First-principles data

TaMo2 [Fd-3m] (on the lattice of TaCr2) was studied in PET-OMat-S (machine-learned potential), where its shear modulus (Hill average) equals 79.46 GPa, its Young's modulus (Hill average) equals 226.4 GPa, its elastic constant C11 equals 581.3 GPa, its elastic constant C12 equals 459.0 GPa, its elastic constant C44 equals 94.65 GPa and its Poisson's ratio (Hill average) equals 0.424.